Simulation summary

When AlPt3 (space group Fm-3m) is calculated with EAM (force field), the conventional cell volume (Z = 4) is 248.8 Å³.

We ran rSCAN on Ga2MnV (space group F-43m) (remark: doubtful: a missing or small moment may come from starting with too little spin, or none) and found that its cell volume (16 atoms) is 204.2 Å³.

We ran LDA on Si3GeN4 (space group Pm) and found that its unit cell volume is 101.0 Å³, its number of atoms in the cell is 8 and its volume per atom is 12.63 Å³.

We ran PBEsol on TaV7 (space group I4/mmm) and found that its unit-cell volume (Z = 2) is 217.1 Å³.

We ran r2SCAN+D3(BJ) on MoVS3Se (space group P1) and found that its unit cell volume is 107.8 Å³ and its number of formula units Z is 1.

When InCo3N (space group Pm-3m) is calculated with PBEsol, the cell volume V (Z = 1) is 54.83 Å³ and the volume per atom is 10.97 Å³.

We ran r2SCAN+rVV10 on Ca7K2 (space group P-3m1) and found that its unit-cell volume (9 atoms) is 424.4 Å³ and its volume per atom is 47.16 Å³.

When bismuth(III) fluoride (BiF3) (space group Pnma) is calculated with r2SCAN+D4, the unit cell volume is 217.9 Å³, the number of formula units Z is 4 and the volume per atom is 13.62 Å³.

When BiScBa2O6 (space group Fm-3m) is calculated with rMS-RPBEl, the cell volume V (Z = 4) is 610.9 Å³ and the volume per atom is 15.27 Å³.

When yttrium oxyorthosilicate (Y2SiO5) (space group Pnma) is calculated with r2SCAN, the cell volume V is 478.0 Å³ and the number of atoms in the cell is 32.

We ran LAK on cubic scandium(III) nitride and found that its unit cell volume is 93.44 Å³ and its number of formula units Z is 4.

When Hg4STe2Se (space group Pmm2) is calculated with MACE-MPA-0 (machine-learned potential), the volume of the unit cell (8 atoms) is 264.2 Å³.

When strontium fluorotitanate (SrTiF6) (space group R-3m) is calculated with WC, the cell volume (hexagonal axes) is 309.9 Å³ and the number of atoms in the cell is 24.

When Mg3NF3 (space group Pm-3m) is calculated with PBE, the unit-cell volume (7 atoms) is 78.80 Å³.

We ran r2SCAN+SOC on TlCs4Cl5 (space group I4) and found that its cell volume (Z = 2) is 820.0 Å³ and its volume per atom is 41.00 Å³.

When Al3MoTi2 (space group P2/m) is calculated with N12, the volume of the unit cell (6 atoms) is 92.71 Å³.

When Pb3O2I2 (space group C2/m) is calculated with r2SCAN+rVV10, the cell volume (Z = 2) is 390.3 Å³.

We ran PBE on γ-CsPbI3 (space group Pnma) and found that its unit-cell volume (Z = 4) is 1006 Å³.

When BiSbSeTe2 (space group P1) is calculated with PBE+D3(BJ) (remark: doubtful: it relaxed to a cell whose proportions differ from the given one's by over 8%), the unit cell volume is 308.9 Å³ and the number of formula units Z is 2.

We ran PBE on tetragonal rutile tin(IV) oxide and found that its unit cell volume is 75.71 Å³, its number of formula units Z is 2 and its volume per atom is 12.62 Å³.

When NbTa3Ga4O16 (space group I-42m) is calculated with PBEsol, the cell volume is 584.4 Å³ and the number of atoms in the cell is 48.

When SmH2Br (space group R-3m) is calculated with r2SCAN+rVV10, the volume of the conventional unit cell (hexagonal axes) is 397.7 Å³, the number of atoms in the cell is 24 and the volume per atom is 16.57 Å³.

When MnMo2W (space group F-43m) is calculated with MACE-MPA-0 (machine-learned potential), the conventional cell volume (Z = 4) is 238.7 Å³ and the volume per atom is 14.92 Å³.

We ran r2SCAN on CdZnSiS4 (space group Imma) and found that its volume of the unit cell is 544.9 Å³ and its number of atoms in the cell is 28.

When Rh3Fe2Sr (space group P6/mmm) is calculated with r2SCAN, the unit-cell volume is 103.5 Å³ and the number of atoms in the cell is 6.

We ran PBE on CuGaO2 (space group P3m1) and found that its cell volume is 50.23 Å³ and its number of formula units Z is 1.

We ran MACE-MPA-0 (machine-learned potential) on Ir2Lu5 (space group C2/c) and found that its conventional cell volume is 688.1 Å³ and its number of atoms in the cell is 28.

When Mg4Ba4As3PO2 (space group Amm2) is calculated with HSE06, the volume of the unit cell is 651.6 Å³, the number of atoms in the cell is 28 and the volume per atom is 23.27 Å³.

We ran r2SCAN+rVV10 on Al13Be5C4N11 (space group P3m1) and found that its cell volume V is 319.4 Å³ and its number of atoms in the cell is 33.

We ran r2SCAN on Ti2Se3S (space group R-3m) and found that its cell volume (hexagonal axes, 36 atoms) is 786.6 Å³.

When Ge2SbAlTe5 (space group P3m1) is calculated with rev-vdW-DF2, the cell volume V (9 atoms) is 255.7 Å³ and the volume per atom is 28.41 Å³.

When Mg2BaN2 (space group P2/m) is calculated with PET-OMAD-S (machine-learned potential), the volume of the unit cell is 89.99 Å³ and the number of atoms in the cell is 5.